At the HSE06 + SOC level, holes in rhombohedral RbLuS2 (R-3m) shows a maximum S²σ/τ at room temperature of 6.7 ×10¹⁰ W/(m K² s), a maximum S²σ/τ at 600 K of 19 ×10¹⁰ W/(m K² s) and a maximum S²σ/τ at 900 K of 34 ×10¹⁰ W/(m K² s).
At the HSE06 + SOC level, electrons in C20H26O16Zn2 (P-1) shows a maximum S²σ/τ at room temperature of 5.2 ×10¹⁰ W/(m K² s), a maximum S²σ/τ at 600 K of 5.5 ×10¹⁰ W/(m K² s) and a maximum S²σ/τ at 900 K of 4.5 ×10¹⁰ W/(m K² s).
At the r2SCAN + SOC level, electrons in orthorhombic In2Ga3As3S3 (Pmm2) shows a maximum S²σ/τ at room temperature of 1.8 ×10¹⁰ W/(m K² s), a maximum S²σ/τ at 600 K of 7.2 ×10¹⁰ W/(m K² s) and a maximum S²σ/τ at 900 K of 17 ×10¹⁰ W/(m K² s).
According to HSE06 + SOC, electrons in monoclinic AsP3 (Cm) has a maximum S²σ/τ at room temperature of 19 ×10¹⁰ W/(m K² s), a maximum S²σ/τ at 600 K of 60 ×10¹⁰ W/(m K² s) and a maximum S²σ/τ at 900 K of 110 ×10¹⁰ W/(m K² s).